According to r²SCAN, LaAgTa2O7 in I-4m2 has a principal EFG component Vzz at the Ag site of 1.60 ×10²¹ V/m², an electric field gradient asymmetry η at the silver nucleus of 0.00, a principal EFG component Vzz at the La site of 3.16 ×10²¹ V/m², an electric field gradient asymmetry η at the lanthanum nucleus of 0.00, an absolute value of eQV_zz/h at the lanthanum nucleus of 15.7 MHz and a highest pure quadrupole resonance frequency of lanthanum of 3.37 MHz.

According to r²SCAN, Sr5V3O13 in P63/m has a rate of change of the band gap with pressure of -21.2 meV/GPa, a calculated band gap volume deformation potential of 1.55 eV, a calculated derivative of the smallest direct gap with respect to ln V of 1.54 eV, a volume dependence of the magnetic moment, ∂ln m/∂ln V of 0.04 and a bulk modulus of elasticity of 73.3 GPa.

According to SG4, YMoC2 in P63/mmc (remark: without LO-TO splitting) has a maximum zone-center phonon frequency (no LO-TO splitting) of 624 1/cm.

According to r²SCAN, Y2Cu2Sb in P4/mbm has a principal EFG component Vzz at the Y site of -8.78 ×10²¹ V/m², an electric field gradient asymmetry η at the yttrium nucleus of 0.20, a principal EFG component Vzz at the Cu site of 2.38 ×10²¹ V/m², an electric field gradient asymmetry η at the copper nucleus of 0.63, an absolute value of eQV_zz/h at the copper nucleus of 12.6 MHz and a highest pure quadrupole resonance frequency of copper of 6.73 MHz.

At the HSE06 + SOC level, In0.375Al0.5Ga0.125As/Al0.0625Ga0.9375As0.1875P0.8125, strained to GaAs (001) shows a conduction band offset (Al0.0625Ga0.9375As0.1875P0.8125 relative to In0.375Al0.5Ga0.125As) of -0.0558 eV, a valence band offset (In0.375Al0.5Ga0.125As relative to Al0.0625Ga0.9375As0.1875P0.8125) of 0.129 eV, a calculated energy gap of In0.375Al0.5Ga0.125As of 1.58 eV and a calculated energy gap of Al0.0625Ga0.9375As0.1875P0.8125 of 1.66 eV.

According to r²SCAN, ordered Sc2SbTe0.5Se0.5 in P2/m has an imaginary part of the dielectric constant due to interband transitions at 0.5 eV of 6.3, an imaginary part of the dielectric constant due to interband transitions at 0.75 eV of 4.0, an imaginary part of the dielectric constant due to interband transitions at 1 eV of 5.0, an imaginary part of the dielectric constant due to interband transitions at 1.25 eV of 6.6, an imaginary part of the dielectric constant due to interband transitions at 1.5 eV of 8.0 and an imaginary part of the dielectric constant due to interband transitions at 2 eV of 8.5.

According to r²SCAN, NiRhSn in P4/nmm has an unscreened Drude plasma energy of 4.29 eV, a smallest principal Drude plasma energy ħω_p of 4.19 eV, an energy of the lowest plasmon mode of 15.85 eV, a quasi-static Q_LSPR (−ε1/ε2) at 633 nm of 0.03, a solar absorptance αs (opaque) of 44 % and a light transmittance τv of a 10 nm layer of 25 %.

At the HSE06 with spin-orbit coupling level, Ge3Te4 in R-3m shows a signed inversion gap at the HSE06 level (positive if normal, negative if inverted) of -0.34 eV, a HSE06 band gap including spin–orbit coupling of 0.00 eV and a topologically nontrivial band gap calculated with HSE06 of 0.00 eV.

At the HSE06 level, Cl(Se) in monoclinic InSe shows a (0/+) donor level below the conduction band of 0.01 eV.

At the LAK level, AgInSe2 in P42/m (under uniaxial strain of +0.5% in the [100] direction) shows an orientationally averaged effective hole mass (harmonic average) of 1.071 m0.

According to r²SCAN, Ti2VC3 in Immm has a V–C nearest-neighbor distance of 2.11 Å and a Ti–C nearest-neighbor distance of 2.13 Å.

According to r2SCAN+U, SmTiO3 in Pnma has a vibrational free energy at 50 K of 60 meV atom⁻¹, a vibrational free energy at 100 K of 59 meV atom⁻¹, a vibrational free energy at 200 K of 50 meV atom⁻¹, a vibrational free energy at 298 K of 33 meV atom⁻¹, a vibrational free energy at 600 K of -57 meV atom⁻¹ and a vibrational free energy at 1000 K of -232 meV atom⁻¹.